the 4H-SiC/a-Hf0.5In0.5O1.5N0.17 interface was studied in r2SCAN with hybrid band edges (remark: a learned potential made the glass; this method failed a lab check: barrier for electrons), where its conduction-edge offset (barrier for electrons) equals -1.034 eV.

Within r2SCAN+rVV10 with HSE06 band edges, a Zr2Si (001) contact on YPtSb (100) (remark: this method failed a lab check: a barrier's change between two metals on one substrate) is found to have an electron Schottky barrier of 0.649 eV and a hole Schottky barrier of -0.00620 eV.

Within r2SCAN with HSE06 band edges, TiPdGe on top of Cd2SeTe (001) (remark: this method failed its lab check) is found to have an electron Schottky barrier of 0.00 eV and a hole Schottky barrier of 1.10 eV.

Within r2SCAN+rVV10 with HSE06 band edges, Re (0001) in contact with β-gallia-type Ga2O3 (010) is found to have an electron Schottky barrier of 1.12 eV.

Pd2Ge on top of Si (100) was studied in r2SCAN with HSE06 band edges, where its electron Schottky barrier equals 0.549 eV and its hole Schottky barrier equals 0.570 eV.

TaGe2 on top of AlGaAs2 (001) was studied in r2SCAN with HSE06 band edges (remark: this method failed a lab check: a barrier's change between two contacts on one III–V crystal; this method failed a lab check: a barrier's change between two nitrides or other such compounds on Si or Ge), where its electron Schottky barrier equals 1.13 eV and its hole Schottky barrier equals 0.61 eV.

W (110) in contact with ThO2 (111) was studied in r2SCAN+rVV10 with HSE06 band edges, where its electron Schottky barrier equals 2.00 eV.

Within r2SCAN with HSE06 band edges, RuAl on top of InAlAs2 (110) (remark: this method failed a lab check: a barrier's change between two contacts on one III–V crystal; this method failed a lab check: a barrier's change between two nitrides or other such compounds on Si or Ge) is found to have an electron Schottky barrier of 0.41 eV and a hole Schottky barrier of 0.95 eV.

a hexagonal NbN (10-10) contact on RbNdSe2 (10-14) was studied in r2SCAN+rVV10 with HSE06 band edges (remark: this method failed a lab check: a barrier's change between two metals on one substrate; 4f levels left out), where its electron Schottky barrier equals 2.20 eV and its hole Schottky barrier equals 0.31 eV.

Within r2SCAN with HSE06 band edges, PtSi on top of Si (100), with Zn segregated at the interface (remark: this method failed its lab check) is found to have an electron Schottky barrier of 0.67 eV and a hole Schottky barrier of 0.45 eV.

a LaRh (010) contact on RbCaF3 (100) was studied in r2SCAN+rVV10 with HSE06 band edges (remark: this method failed a lab check: a barrier's change between two metals on one substrate), where its electron Schottky barrier equals 1.37 eV and its hole Schottky barrier equals 7.34 eV.

Within r2SCAN+rVV10 with HSE06 band edges, a Bi (0001) contact on hexagonal MoS2 (0001) (remark: this method failed a lab check: a barrier's change between two metals on one substrate) is found to have an electron Schottky barrier of 0.27 eV and a hole Schottky barrier of 1.18 eV.

Within r2SCAN+rVV10 with HSE06 band edges, P-6m2 WN(10-10) on I-4m2 KGa3(112) (remark: this method failed a lab check: a barrier's change between two metals on one substrate) is found to have an electron Schottky barrier of 0.41 eV and a hole Schottky barrier of 0.11 eV.

Within r2SCAN with HSE06 band edges, Au3In on top of InAlP2 (001) (remark: this method failed its lab check) is found to have an electron Schottky barrier of 1.31 eV and a hole Schottky barrier of 0.92 eV.

Within r2SCAN+rVV10 with HSE06 band edges, the Ta (111)–monolayer ZrSe3 interface (remark: the sheet didn't stay whole; this method failed a lab check: a barrier's change between two contacts, against spectra) is found to have an electron Schottky barrier of 0.0809 eV and a hole Schottky barrier of 1.14 eV.

the ZrSiTe–monolayer WSe2 interface was studied in r2SCAN+rVV10 with HSE06 band edges (remark: this method failed a lab check: a barrier's change between two contacts, against spectra), where its electron Schottky barrier equals 1.42 eV and its hole Schottky barrier equals 0.332 eV.

Within r2SCAN+rVV10 with HSE06 band edges, the Pt (110)–monolayer ZrS2 interface (remark: the sheet didn't stay whole; this method failed a lab check: a barrier's change between two contacts, against spectra) is found to have an electron Schottky barrier of 0.703 eV and a hole Schottky barrier of 1.283 eV.